DFT results

| Formula | Symmetry | System | Functional | Remark | Result |
|---|---|---|---|---|---|
| C14H20CoSi2 | #4 | - | r2SCAN+rVV10 | - | stiffness matrix element C46 0.2 GPa |
| Sr6Bi2NS | Fm-3m | - | r2SCAN+rVV10 | - | DOS(E_F) (with SOC) 0.31 per eV per atom |
| ScMoN2 | #166 | - | PET-OMAD-S (machine-learned potential) | without LO-TO splitting | highest Γ-point phonon frequency 635 1/cm |
| CoTeI | #59 | +0.8% axial strain in the [100] direction | r2SCAN+rVV10 | - | calculated VBM–CBM gap 0.00 eV |
| Au2AgPd7Sn2 | #8 | - | HSE06 | - | calculated VBM–CBM gap 0.00 eV |
| CoNi2Zn | P4/mmm | - | LDA | - | single-crystal elastic constant C12 198.0 GPa; single-crystal elastic constant C13 192.4 GPa; single-crystal elastic constant C33 286.5 GPa; single-crystal elastic constant C44 113.7 GPa; largest local spin magnetic moment μ_spin 1.353 μ_B; E_MCA (positive: easy axis, negative: easy plane) -0.009 meV atom⁻¹ |
| Al4SnO7 | #31 | N_O defect, Wyckoff site 4b, x = 0.22, y = 0.36, z = 0.17, growth conditions minimizing the defect formation energy | r2SCAN with HSE06 band edges | further charges may be stable | defect formation energy at the valence band maximum (q = 0) 2.72 eV; defect formation energy at the valence band maximum (q = -1) 4.83 eV |
| ordered In0.5Ga1.5O3 | #2 | Ga_In defect, at the defect's most favorable μ limit | r2SCAN with HSE06 band edges | - | defect formation energy at the valence band maximum (q = +1) -0.77 eV; defect formation energy at the valence band maximum (q = 0) 0.01 eV |
| Mn2V3Sb(PO4)6 | P1 | - | r2SCAN+U | - | antimony 5p occupation number per atom 1.1; occupied Sb 5p band centre relative to the VBM -8.89 eV; phosphorus 3p occupation number per atom 1.0; occupied P 3p band centre relative to the VBM -6.87 eV; oxygen 2p occupation number per atom 5.0; occupied O 2p band centre relative to the VBM -4.72 eV |
| orthorhombic Sr2Si | #62 | for T = 600 K | r2SCAN | - | phonon thermal conductivity along the a axis 0.75 W/m·K; LTC along the b-axis 0.87 W/m·K; lattice thermal conductivity along [001] 0.82 W/m·K |
| TiGa3 on AlSb(001) | - | - | r2SCAN | - | interface energy E_int 1.13 J/m² |
| W2B | #140 | (312) facet | r2SCAN | - | vacuum work function 4.57 eV |
| Cr5Al | #65 | - | r2SCAN | - | magnetic moment at the Al site -0.04 μ_B |
| CsBaSiO3(OH) | #4 | - | r2SCAN shifted to the HSE06 gap | - | energy at which direct absorption first reaches 1 per micrometre 6.16 eV; calculated excess of the optical onset over the energy gap 0.82 eV; energy at which direct absorption first reaches 10 per micrometre 6.90 eV; direct absorption coefficient at 589 nm 0.00 per μm; ideal PCE at 0.5 μm absorber thickness (direct transitions only) 0.0 % |
| Li3BN2 | #14 | v_N defect, 4e site at (0.49, 0.2, 0.13), most favorable growth conditions for the defect | r2SCAN with HSE06 band edges | further charges may be stable | defect formation energy at the valence band maximum (q = +1) -1.63 eV; defect formation energy at the valence band maximum (q = 0) 1.89 eV; defect formation energy at the valence band maximum (q = -1) 6.12 eV; defect formation energy at the valence band maximum (q = -2) 10.81 eV; defect formation energy at the valence band maximum (q = -3) 16.22 eV |
| CaRhF6 | #149 | - | r2SCAN | - | mean phonon frequency ⟨ω⟩ for Ca atoms 212 1/cm; mean phonon frequency ⟨ω⟩ for Rh atoms 276 1/cm; mean phonon frequency ⟨ω⟩ for F atoms 286 1/cm |
| SnGe5 | #11 | (001) plane strained biaxially by +1.5% | r2SCAN | - | longest Sn bond length in the first coordination shell 2.654 Å; ε_⊥ (normal to the (001) plane) -0.680 % |
| VCr | Cmmm | - | PBEsol | - | N(E) within ~0.2 eV of E_F 0.902 states/eV per atom; Fermi-surface average of v_F 4.640 10⁵ m/s |
| KCa(NH2)3 | #14 | (010) facet, outermost layer H, subsurface KNH3, from the bulk band edges | r2SCAN | - | surface ionization potential (IP) 3.73 eV |
| NbW4Mo | Amm2 | - | HSE12s+SOC | - | N(E) within ~0.4 eV of E_F 0.326 states/eV per atom |
| half-Heusler GdPdBi | - | - | optB88-vdW | in its own antiferromagnetic order | total magnetic moment per atom 0.00 μB/atom |
| Fe2Ni7 | #189 | - | r2SCAN | - | Fermi-level density of states 0.80 per eV per atom |
| Y2Ni4ZnGe3 | #115 | - | r2SCAN | - | B_0 133 GPa |
| Rh5As2 | #123 | - | r2SCAN+rVV10 | - | density ρ 10.86 g/cc; signed distance to the hull of all other phases (positive above) 235 meV atom⁻¹; cohesive energy 5.24 eV/atom; D(E_F) 0.89 per eV per atom |
| KTaCl2F4 | #132 | - | r2SCAN | - | volume 21.6 Å^3/atom |
| Na3Ce2AcTe6 | #12 | - | r2SCAN+rVV10 | - | E_form -1.59 eV/atom |
| SrLaGa4 | #191 | - | r2SCAN | - | unscreened Drude plasma energy 2.84 eV; lowest of the three principal unscreened plasma energies 1.44 eV; energy of the lowest-lying plasmon 12.58 eV; solar absorptance at zero transmittance 52 %; light transmittance τ_v of a 10 nm layer 32 %; width of the photon-energy range with hyperbolic dispersion 0.00 eV |
| BaTeO4 | #88 | - | r2SCAN + SOC | - | hole-band spin splitting 0.00 meV; k-linear spin-splitting coefficient of the valence band 0.00 eV Å; spin-splitting energy ΔE (CB) 0.00 meV; spin-splitting strength α in the conduction band 0.00 eV Å |
| Pna21 ZnSiN2(010) on I-42m Zr3GeO8(001) | - | - | r2SCAN+rVV10 | - | work of separation W_sep 3.00 J/m²; shortest nearest-neighbour distance across the interface 1.68 Å; interfacial dipole -0.28 eV |
| ZnGeP2(110) on CuCl(110) | - | - | r2SCAN+rVV10 | this method missed its lab check | valence band lineup (film measured from the substrate) -0.50 eV; conduction band lineup (film measured from the substrate) 0.01 eV |
| NdCrS3 | #62 | neutral v_S defect, S-rich chemical potential, lattice site 4c, frac. coords. [0.48, 0.25, 0.11] | r2SCAN | - | formation energy 2.80 eV |
| Cu2CdGeTeSe3 | #8 | holes | r2SCAN + SOC | The undoped crystal's own electrons and holes change the coefficient by 10 μV/K or more up to 10¹⁸ per cm³ at 300 K, up to 10¹⁹ at 600 K and up to 10²⁰ at 900 K, and the second set's often at heavier doping and lower temperature too. Those values, of which some even have their sign reversed, hang on the gap, and on giving electrons and holes the same relaxation time. r2SCAN usually makes a gap too narrow. HSE06 gives these bands a gap of 0.72 eV | max. power factor/τ (T = 300 K) 10 ×10¹⁰ W/(m K² s); max. power factor/τ (T = 600 K) 35 ×10¹⁰ W/(m K² s); max. power factor/τ (T = 900 K) 58 ×10¹⁰ W/(m K² s) |